First-principles data

GaSe₂ (space group P2₁/c) / r2SCAN+rVV10 / mean atomic volume: 25 Å^3/atom
Ca11Zn4In9 (space group Cmmm) / r2SCAN meta-GGA / shortest Ca–Zn bond length: 2.99 Å / shortest Zn–In bond length: 3.00 Å / shortest Ca–In bond length: 3.27 Å
ordered Ge₀.₁₂₅Si₀.₈₇₅ (space group P4̄3m) / r2SCAN meta-GGA / formation enthalpy: 0.0 eV atom⁻¹
Bi3InS6 (space group R3m) / r2SCAN shifted to the HSE06 gap + spin-orbit coupling / refractive index for 589 nm light polarised normal to the c axis: 4.59 / refractive index for 589 nm light polarised parallel to the c-axis: 4.30
MnFeSe2 (space group P-4m2) / r2SCAN+rVV10 / maximum integrated spin magnetization within an atomic sphere: 3.78 Bohr magnetons
kesterite Ag2ZnGeS4 (space group I-4), electrons / HSE06 + spin-orbit coupling / S at carrier concentration 1e+18 cm⁻³ and T = 600 K: -381 uV/K / S at carrier concentration 1e+19 cm⁻³ and T = 600 K: -194 uV/K / S at carrier concentration 1e+20 cm⁻³ and T = 600 K: -63 uV/K
TiZrSeTe₃ (space group Pm) / r2SCAN+rVV10 (remark: doubtful: it includes the strain energy of another functional's geometry) / formation enthalpy: -1.0 eV atom⁻¹
CoPdPt2O6 (space group Cmmm) / r2SCAN+U / bulk elastic modulus: 217 GPa
MgIn2P2 (space group P63/mmc) / r2SCAN meta-GGA / shortest In–P bond length: 2.60 Å / shortest Mg–P bond length: 2.77 Å
SnBiTe₃ (space group R3̄) / r2SCAN+rVV10 / formation enthalpy: -0.2 eV atom⁻¹
Ga₂Se₅ (space group C2/m) / HSE06+D3 / calculated min. direct gap: 2.353 eV
Ta₂₈.₅₇O₇₁.₄₃ glass, Se at the Ta position (SeTa), mean over sites / HSE06 hybrid DFT (remark: this method missed its lab check; a learned potential made the glass) / vertical defect level above Ev, charge state 0 to +1: 0.44 eV / vertical trap depth below the conduction band edge for q = 0 → +1: 4.46 eV / vertical defect level above Ev, charge state 0 to -1: 3.04 eV / vertical trap depth below the conduction band edge for q = 0 → -1: 1.85 eV / vertical defect level above Ev, charge state -1 to 0: 0.30 eV / vertical trap depth below the conduction band edge for q = -1 → 0: 4.58 eV